Q: What does DFT-r2SCAN give for S replacing Al (S_Al) in amorphous AlHfO (atomic ratio Al:Hf:O = 25:12.5:62.5) (mean over sites, Fermi level at the valence band's top, against orthorhombic S8 and fcc Al) (remark: the same calculation in HSE06 failed its lab check; a learned potential made the glass)?
A: The defect formation enthalpy in charge state +3 is 2.87 eV, the defect formation enthalpy in charge state +2 is 5.48 eV, the defect formation enthalpy in charge state +1 is 5.62 eV and the defect formation enthalpy in charge state 0 is 8.37 eV.

Q: What does DFT-r2SCAN give for S replacing Si (S_Si) in amorphous SiO (atomic ratio Si:O = 33.3:66.7) (mean over sites, Fermi level at the valence band's top, against orthorhombic S8 and Si) (remark: the same calculation in HSE06 failed its lab check; a learned potential made the glass)?
A: The defect formation enthalpy in charge state +2 is 5.07 eV, the defect formation enthalpy in charge state +1 is 7.01 eV, the defect formation enthalpy in charge state 0 is 8.29 eV and the defect formation enthalpy in charge state -1 is 12.91 eV.

Q: What does DFT-r2SCAN give for W replacing Al (W_Al) in amorphous AlMgO (atomic ratio Al:Mg:O = 28.6:14.3:57.1) (site-averaged, E_F at the VBM, referenced to bcc W and fcc Al) (remark: the same calculation in HSE06 failed its lab check; a learned potential made the glass)?
A: The defect formation enthalpy in charge state +3 is 0.07 eV, the defect formation enthalpy in charge state +2 is 1.23 eV, the defect formation enthalpy in charge state +1 is 3.39 eV, the defect formation enthalpy in charge state 0 is 6.38 eV and the defect formation enthalpy in charge state -1 is 10.24 eV.

Task: estimate the DFT-HSE06 result for F replacing N (F_N) in amorphous HfSiNO (atomic ratio Hf:Si:N:O = 18.2:18.2:18.2:45.5) (site mean, ε_F = ε_VBM, chemical potentials taken from the total energies of the F2 and N2 molecules) (remark: this method failed its lab check in oxides; a learned potential made the glass).
Answer: defect formation enthalpy in charge state +2 -6.55 eV, defect formation enthalpy in charge state +1 -3.55 eV and defect formation enthalpy in charge state 0 -1.11 eV

Task: estimate the DFT-HSE06 result for H replacing O (H_O) in amorphous InGaZnO (atomic ratio In:Ga:Zn:O = 14.3:14.3:14.3:57.1) (site mean, ε_F = ε_VBM, chemical potentials taken from the total energies of the H2 and O2 molecules) (remark: this method failed its lab check; a learned potential made the glass; only 1 of 6 sites gave a value; the carrier often lies away from the defect).
Answer: defect formation enthalpy in charge state -1 7.51 eV

Q: What does DFT-HSE06 give for H replacing O (H_O) in amorphous LaO (atomic ratio La:O = 40:60) (site mean, ε_F = ε_VBM, chemical potentials taken from the total energies of the H2 and O2 molecules) (remark: this method failed its lab check; a learned potential made the glass)?
A: The defect formation enthalpy in charge state +1 is 0.97 eV and the defect formation enthalpy in charge state 0 is 5.14 eV.

Task: estimate the DFT-HSE06 result for interstitial H in amorphous Al2O3 (mean over sites, Fermi level at the valence band's top, against H2 molecules) (remark: this method failed its lab check; a learned potential made the glass).
Answer: defect formation enthalpy in charge state +1 -3.11 eV, defect formation enthalpy in charge state 0 2.39 eV and defect formation enthalpy in charge state -1 4.64 eV

Task: estimate the DFT-r2SCAN result for Hf replacing Al (Hf_Al) in amorphous AlN (atomic ratio Al:N = 50:50) (site average, E_F = 0 at the VBM, chemical potentials from bulk hcp Hf and fcc Al) (remark: the same calculation in HSE06 failed its lab check in oxides; a learned potential made the glass).
Answer: defect formation enthalpy in charge state +1 -1.02 eV, defect formation enthalpy in charge state 0 1.35 eV and defect formation enthalpy in charge state -1 3.91 eV

Task: estimate the DFT-r2SCAN result for Mo replacing Ti (Mo_Ti) in amorphous TiO (atomic ratio Ti:O = 33.3:66.7) (site-averaged, E_F at the VBM, relative to bcc Mo and ω-Ti) (remark: the same calculation in HSE06 failed its lab check; a learned potential made the glass).
Answer: defect formation enthalpy in charge state +2 -0.55 eV, defect formation enthalpy in charge state +1 1.65 eV, defect formation enthalpy in charge state 0 4.26 eV and defect formation enthalpy in charge state -1 7.19 eV

Q: What does DFT-HSE06 give for a Cl interstitial defect (Cl_i) in amorphous SnO (atomic ratio Sn:O = 33.3:66.7) (site-averaged, E_F − E_VBM = 0, Cl2 molecules as the reservoir) (remark: this method failed its lab check; a learned potential made the glass)?
A: The defect formation enthalpy in charge state +1 is 0.04 eV, the defect formation enthalpy in charge state 0 is 2.45 eV and the defect formation enthalpy in charge state -1 is 4.18 eV.

Task: estimate the DFT-r2SCAN result for a Cl interstitial defect (Cl_i) in amorphous SiNO (atomic ratio Si:N:O = 40:40:20) (site-averaged, E_F − E_VBM = 0, Cl2 molecules as the reservoir) (remark: the same calculation in HSE06 failed its lab check in oxides; a learned potential made the glass).
Answer: defect formation enthalpy in charge state +1 1.32 eV, defect formation enthalpy in charge state 0 1.62 eV and defect formation enthalpy in charge state -1 2.05 eV

Q: What does DFT-r2SCAN give for Mg on Ta's site in amorphous Ta2O5 (mean over sites, Fermi level at the valence band's top, against hcp Mg and bcc Ta) (remark: the same calculation in HSE06 failed its lab check; a learned potential made the glass)?
A: The defect formation enthalpy in charge state -1 is 7.25 eV, the defect formation enthalpy in charge state -2 is 8.80 eV and the defect formation enthalpy in charge state -3 is 9.67 eV.

Q: What does DFT-r2SCAN give for Cl on O's site in amorphous ZnSnO3 (mean over sites, Fermi level at the valence band's top, against Cl2 molecules and O2 molecules) (remark: the same calculation in HSE06 failed its lab check; a learned potential made the glass)?
A: The defect formation enthalpy in charge state +1 is 0.26 eV and the defect formation enthalpy in charge state -1 is 4.12 eV.

Task: estimate the CCSD(T) embedded in RPA+ result for a neutral O vacancy (V_O) (on the site with bonds of Hf 2.04, Hf 2.05, Hf 2.14 Å) in monoclinic HfO2 (q=0) (remark: this method missed its lab check).
Answer: ΔE_f referenced to half a gas-phase O2 molecule 7.09 eV

Task: estimate the DFT-r2SCAN result for Rh on Zr's site in amorphous ZrO2 (mean over sites, Fermi level at the valence band's top, against fcc Rh and ω-Zr) (remark: the same calculation in HSE06 failed its lab check; a learned potential made the glass).
Answer: defect formation enthalpy in charge state +1 8.62 eV, defect formation enthalpy in charge state 0 9.39 eV, defect formation enthalpy in charge state -1 10.82 eV, defect formation enthalpy in charge state -2 13.59 eV and defect formation enthalpy in charge state -3 16.77 eV